Calculated properties

monoclinic BaYCuTe3 (space group P21/m) / r²SCAN+rVV10 / field gradient Vzz (Ba): 2.42 ×10²¹ V/m² / field gradient's asymmetry (Ba): 0.07 / quadrupole coupling size (Ba): 13.8 MHz / highest NQR line (Ba): 6.91 MHz / field gradient Vzz (Y): -1.41 ×10²¹ V/m² / field gradient's asymmetry (Y): 0.09
orthorhombic Ca5AsN5 (space group Pbcm) / r2SCAN meta-GGA / mean electron effective mass: 0.43 electron masses
orthorhombic In3GeO6 (space group Cmc21), evaluated at temperature T = 300 K / r2SCAN meta-GGA / cubic forces at classical thermal displacements percent of harmonic: 20 / four phonon percent of heat carrying phonons scattering: 5 / tunnelling percent of conductivity: 11
monoclinic NaAg2PdCl8 (space group P2/m) / HSE06 hybrid DFT / sizes of the largest moments within atomic spheres (Ag): 0.23 μB / sizes of the largest moments within atomic spheres (Pd): 0.15 μB
β-AgI (space group P63mc) / PBE+D3 / elastic constant C33: 43.2 GPa / elastic constant C44: 3.7 GPa / elastic constant C66: 3.8 GPa [experimental value: C33 = 35.4 GPa (wurtzite, 298 K), C44 = 3.73 GPa (β, single crystal, 298 K, constant electric field), C66 = 3.99 GPa (wurtzite, 298 K)]
trigonal BaV2SiO8 (space group P-3) / r2SCAN meta-GGA / rms displacement along one axis at 298 K (Ba): 0.105 Å / rms displacement along one axis at 298 K (V): 0.071 Å / rms displacement along one axis at 298 K (Si): 0.072 Å / rms displacement along one axis at 298 K (O): 0.101 Å
CaTe3O8 (space group C2/c), neutral Te vacancy, site 8f at 0.22 0.09 0.86, Te-rich / r2SCAN meta-GGA / change of net moment: 0.0 μB
Mo20O49 (space group P1) / r²SCAN+U / shear modulus: 25 GPa / Young's modulus: 62 GPa